Computed values

compound & space group & system & functional & Seebeck coefficient at 900 K and a carrier concentration of 1e+18 cm⁻³ [μV K⁻¹] & Seebeck coefficient at 900 K and a carrier concentration of 1e+19 cm⁻³ [μV K⁻¹] & Seebeck coefficient at 900 K and a carrier concentration of 1e+20 cm⁻³ [μV K⁻¹] & Seebeck coefficient at 900 K and a carrier concentration of 1e+21 cm⁻³ [μV K⁻¹] \\
\hline
monoclinic Ca3 Ge2 P4 & P2$_1$/c & hole transport & HSE06+SOC & 585 & 389 & 203 & 89 \\